Simulation summary

compound	space group	theory	hyperbolic bandwidth [eV]	mean imaginary part of the interband dielectric function from 800 to 2500 nm
HfPd₄Zn₂Sn	#123	r2SCAN meta-GGA	0.00	25